{"compound": "digallium pentatelluride (Ga₂Te₅)", "space_group": "I4/m, No. 87", "method": "HSE06+SOC", "intrinsic carrier density at 900 K [cm^-3]": 2.5e+16}
{"compound": "Hf2TiS6", "space_group": "C2/m", "method": "HSE06+SOC", "intrinsic carrier density at 600 K [cm^-3]": 9.4e+14, "intrinsic carrier density at 900 K [cm^-3]": 1.1e+17}